Computed values

crystal & symmetry & functional & result \\
\hline
copper(II) iodide & P4_2/nmc, #137 & r2SCAN+D3(BJ) & unit-cell volume (Z = 2) 192.1 Å³ \\
CaCoC & P42/mmc & DFT-r2SCAN & unit-cell volume 97.80 Å³; number of atoms in the cell 6 \\
TiNiPd2 & P4/mmm & TM & unit-cell volume 54.40 Å³; number of atoms in the cell 4 \\
Ca2Hg5Cd5O10(OH)2Cl2 & P2_1/m, #11 & HSE06+D3 & unit-cell volume 892.1 Å³; number of formula units Z 2 \\
Na2PaTaO6 & P2_1/c, #14 & HSEsol & unit-cell volume (20 atoms) 255.8 Å³; volume per atom 12.79 Å³ \\
CsK2CuSi4 & Ama2 & DFT-r2SCAN & unit-cell volume 1021 Å³; number of formula units Z 4 \\
Sc3MgC & Pm-3m & SevenNet-l3i5 (machine-learned potential) & unit-cell volume 96.75 Å³; number of formula units Z 1; volume per atom 19.35 Å³ \\
BaGa4Al3 & P4/mmm, #123 & DFT-r2SCAN & unit-cell volume (Z = 1) 172.6 Å³ \\